First-principles data

[GAM] K5CuAs2 (space group R-3m, rhombohedral): cell volume (hexagonal axes, 24 atoms) = 816.1 Å³, volume per atom = 34.00 Å³
[r2SCAN] Ca3Ti4N7 (space group C2/m, monoclinic): unit cell volume (Z = 2) = 332.4 Å³
[PET-OMat-S (machine-learned potential)] AlInSbBi (space group Pmm2): volume of the conventional unit cell (Z = 1) = 139.8 Å³
[PBEsol] Pt2AuTe6 (space group P-31m, trigonal): unit cell volume = 221.6 Å³, number of formula units Z = 1, volume per atom = 24.62 Å³
[PBE] Th2Se5 (space group Pbcn, orthorhombic): unit cell volume = 693.3 Å³, number of formula units Z = 4
[r2SCAN] TaRh (space group P2_1/m, monoclinic): unit cell volume (Z = 2) = 63.23 Å³, volume per atom = 15.81 Å³
[PBE] zinc-blende aluminium antimonide: cell volume V (8 atoms) = 242.1 Å³
[PBEsol] Na4Cl3Br (space group P4/mmm, tetragonal): cell volume = 172.4 Å³, number of formula units Z = 1